Simulation summary

Compound & Symmetry & Theory & Result \\
\hline
orthorhombic KNaFe$_{2}$F$_{7}$ & No. 44 & PBE+U & unit cell volume (Z = 4) 631.0 Å³; volume per atom 14.34 Å³ \\
monoclinic Zr$_{2}$TaSe$_{4}$Te$_{2}$ & No. 12 & PET-OMAD-S (machine-learned potential) & unit cell volume (18 atoms) 454.2 Å³ \\
cubic MgTi$_{3}$N & No. 221 & PET-OMAD-S (machine-learned potential) & unit cell volume 71.17 Å³; number of formula units Z 1 \\
Si & Ia-3 & GFN1-xTB (tight binding) & cell volume V (16 atoms) 322.7 Å³ \\
KLaHf2O6 & P4/mmm & MACE-MPA-0 (machine-learned potential) & conventional cell volume 140.2 Å³; number of atoms in the cell 10 \\
rhombohedral silicon monophosphide & No. 160 & r²SCAN+D3(BJ) & unit cell volume (hexagonal axes, Z = 6) 243.8 Å³ \\
Cu2MnSiS4 & I-42m & r2SCAN meta-GGA & unit-cell volume 293.6 Å³; number of atoms in the cell 16 \\
CdCrO4 & Cmcm & r2SCAN meta-GGA & unit cell volume (Z = 4) 343.9 Å³; volume per atom 14.33 Å³ \\